Computed values

cubic CaRuPdIn (F-43m, No. 216) was studied in HSE06, where its frequency of the lowest Γ-point optical mode (negative values denote imaginary frequencies) equals 127.5 cm^-1.